Simulation summary

r2SCAN+rVV10 predicts that Co2LaB2 (space group I4/mmm) has a unit cell volume of 130.7 Å³ and a number of atoms in the cell of 10.

PBE predicts that HgZrS3 (space group R-3c) has a cell volume V (hexagonal axes, Z = 6) of 690.3 Å³.

PBEsol predicts that SrCoRuGe2 (space group I-4m2) has a unit-cell volume (10 atoms) of 178.6 Å³.

MACE-MPA-0 (machine-learned potential) predicts that NbZr2N3 (space group Immm) has a volume of the conventional unit cell of 141.9 Å³ and a number of formula units Z of 2.

PBEsol gives NiTaB2 (space group Pnma) a cell volume (16 atoms) of 150.9 Å³ and a volume per atom of 9.430 Å³.

MACE-MPA-0 (machine-learned potential) predicts that Y2SiGeO7 (space group Cm) has a volume of the unit cell of 307.5 Å³ and a number of atoms in the cell of 22.

PBE predicts that MnK2H6 (space group Fm-3m) has a volume of the conventional unit cell (36 atoms) of 559.8 Å³ and a volume per atom of 15.55 Å³.

SevenNet-l3i5 (machine-learned potential) gives CuYOS (space group R-3m) a volume of the conventional unit cell (hexagonal axes, 24 atoms) of 374.6 Å³ and a volume per atom of 15.61 Å³.

GFN1-xTB (tight binding) gives Mo4S6SeTe (space group Pm) (remark: doubtful: it relaxed to a cell whose proportions differ from the given one's by over 8%) a volume of the conventional unit cell (12 atoms) of 220.1 Å³.

PBEsol predicts that NbTi (space group Cmmm) has a cell volume of 67.74 Å³ and a number of formula units Z of 2.

PBEsol predicts that TiO2 (space group I41/amd) has a unit-cell volume of 290.4 Å³ and a number of atoms in the cell of 12.

OFR2 gives AgAuMg2 (space group I-4m2) a volume of the conventional unit cell (Z = 2) of 137.5 Å³ and a volume per atom of 17.19 Å³.

HSEsol predicts that AgTl2I3 (space group R-3) has a volume of the unit cell (hexagonal axes, Z = 9) of 1827 Å³.

LDA predicts that Ag5ZrO3 (space group P31m) has a volume of the unit cell of 127.5 Å³, a number of atoms in the cell of 9 and a volume per atom of 14.16 Å³.

r2SCAN+rVV10 predicts that C12H8N2O9P2VZn2 (space group P-1) has a unit-cell volume (72 atoms) of 763.9 Å³ and a volume per atom of 10.61 Å³.

LDA predicts that anti-CdCl2-type Cs2O has a unit cell volume (hexagonal axes, 9 atoms) of 267.8 Å³ and a volume per atom of 29.76 Å³.